SrTe2 in I4/mcm, tetragonal was studied in r²SCAN+rVV10, where its density equals 5.49 g/cm³, its energy above competing phases equals 14 meV/atom and its cohesive energy equals 3.64 eV/atom. Within r2SCAN meta-GGA, V3Al2O in P4_132, cubic is found to have a density of 5.00 g/cm³, an energy above competing phases of 223 meV/atom, a cohesive energy of 4.91 eV/atom and a states at Fermi level of 0.50 per eV per atom. A random alloy of Ge0.75Ir0.25O2 in P42/mnm was studied in r2SCAN meta-GGA, where its density equals 7.69 g/cm³ and its volume above Vegard's law equals 0.6 %. Zr-Ta metallic glass (40 at.% Ta, balance Zr) was studied in r2SCAN meta-GGA (remark: a learned potential made the glass), where its density equals 9.901 g/cm³, its mean coordination equals 12.457, its mean bond length equals 3.121 Å and its formation energy equals 0.171 eV/atom. Ag3TaSe2S2 in C2, monoclinic was studied in r²SCAN+rVV10, where its density equals 6.41 g/cm³, its energy above competing phases equals 74 meV/atom and its cohesive energy equals 4.10 eV/atom. RbAg4Sb2 in R-3m, rhombohedral (NM calculation) was studied in r2SCAN meta-GGA, where its density equals 6.87 g/cm³, its cohesive energy equals 2.65 eV/atom and its states at Fermi level equals 0.26 per eV per atom. Mg5In2Sn4 in P2/m, monoclinic was studied in r2SCAN meta-GGA, where its density equals 4.98 g/cm³. SnFe3Ge2 in P6/mmm, hexagonal was studied in r2SCAN meta-GGA, where its density equals 7.587 g/cm³, its mean distance to the nearest neighbour equals 2.531 Å, its lattice constant a equals 5.191 Å, its lattice constant c equals 4.047 Å and its mean distance from the Fe site to its 10 nearest neighbours equals 2.565 Å.